Calculated properties

C2SiGe3 (Cm); PET-OMAD-S (machine-learned potential); unit cell volume: 173.6 Å³; number of formula units Z: 2; volume per atom: 14.47 Å³
Ga4P2AsSb (Cm); PET-OMat-S (machine-learned potential); unit cell volume (16 atoms): 380.4 Å³
Cu2SiSe3 (Cmc21); PET-OMAD-S (machine-learned potential); unit cell volume (Z = 4): 486.4 Å³; volume per atom: 20.27 Å³
ZnAlPSe (R3m); PBEsol; unit cell volume (hexagonal axes, Z = 3): 254.8 Å³
IrTe3 (R-3c); r2SCAN; unit cell volume (hexagonal axes): 604.8 Å³; number of atoms in the cell: 24
AuCu (P213); r2SCAN+SOC; unit cell volume: 118.6 Å³; number of atoms in the cell: 8
RuFeP2 (P21/m); PET-OMat-S (machine-learned potential); unit cell volume (8 atoms): 99.88 Å³
Pt10CoNi (P2/m); HSE06 (remark: not the ground state); unit cell volume: 180.1 Å³; number of atoms in the cell: 12; volume per atom: 15.01 Å³